rhombohedral BiSb (R-3m) | r2SCAN+rVV10 | N(E_F) including spin-orbit coupling 0.06 per eV per atom
Cu6Au3Zn (P21/m) | DFT (r2SCAN) | N(E_F) including spin-orbit coupling 0.28 per eV per atom
La2AgAuSi2 (P-6m2) | DFT (r2SCAN) | N(E_F) including spin-orbit coupling 0.30 per eV per atom
CaLaBiFeO6 (Pc) | r2SCAN+U | N(E_F) including spin-orbit coupling 0.07 per eV per atom
monoclinic NaO₆Sr₂Te (P2₁/c) | DFT (r2SCAN) | N(E_F) including spin-orbit coupling 0.36 per eV per atom
tetragonal V₂WZn (P4/mmm) | DFT (r2SCAN) | N(E_F) including spin-orbit coupling 0.25 per eV per atom | E_coh (SOC) 4.61 eV/atom
orthorhombic Ba₂Bi₃Zn₂ (Cmcm) | r2SCAN+rVV10 | N(E_F) including spin-orbit coupling 0.27 per eV per atom
Ti3PtC (R-3c) | DFT (r2SCAN) | N(E_F) including spin-orbit coupling 0.31 per eV per atom | E_coh (SOC) 6.28 eV/atom
monoclinic AuI₈Mn₂ (C2/m) | r2SCAN+U+rVV10 | N(E_F) including spin-orbit coupling 0.20 per eV per atom
RhIrCuSn (F-43m) | DFT (r2SCAN) | N(E_F) including spin-orbit coupling 0.37 per eV per atom
tetragonal CuNi₁₄W (P4/mmm) | DFT (r2SCAN) | N(E_F) including spin-orbit coupling 1.09 per eV per atom | E_coh (SOC) 4.68 eV/atom
monoclinic FeIr₃Ni₂ (C2/m) | DFT (r2SCAN) | N(E_F) including spin-orbit coupling 0.92 per eV per atom | E_coh (SOC) 5.55 eV/atom
tetragonal AsSb₂Sn₃ (I4/mmm) | r2SCAN+rVV10 | N(E_F) including spin-orbit coupling 0.36 per eV per atom
tetragonal CrIr₂Zn (P4/mmm) | DFT (r2SCAN) | N(E_F) including spin-orbit coupling 0.63 per eV per atom | E_coh (SOC) 4.68 eV/atom
cubic BiTi₆Zn (Pm-3) | DFT (r2SCAN) | N(E_F) including spin-orbit coupling 1.31 per eV per atom
orthorhombic PdTa₂ (Fmmm) | DFT (r2SCAN) | N(E_F) including spin-orbit coupling 0.75 per eV per atom
monoclinic RhSbSr₄ (C2/c) | DFT (r2SCAN) | N(E_F) including spin-orbit coupling 0.38 per eV per atom
tetragonal Au₃Cu (I4/mmm) | DFT (r2SCAN) | N(E_F) including spin-orbit coupling 0.26 per eV per atom
tetragonal Au₂GaInY (P4/nmm) | DFT (r2SCAN) | N(E_F) including spin-orbit coupling 0.44 per eV per atom
orthorhombic PtTe₂ (Pnma) | r2SCAN+rVV10 | N(E_F) including spin-orbit coupling 0.38 per eV per atom
orthorhombic Am₂N₄U (Pbam) | DFT (r2SCAN) | N(E_F) including spin-orbit coupling 0.95 per eV per atom
tetragonal Cu₃Pt (I4/mmm) | DFT (r2SCAN) | N(E_F) including spin-orbit coupling 0.29 per eV per atom | E_coh (SOC) 4.35 eV/atom
tetragonal Er₂PbPd₂ (P4/mbm) | DFT (r2SCAN) | N(E_F) including spin-orbit coupling 0.53 per eV per atom
orthorhombic Pt₄Sc₅Si₆ (Immm) | DFT (r2SCAN) | N(E_F) including spin-orbit coupling 0.27 per eV per atom | E_coh (SOC) 5.71 eV/atom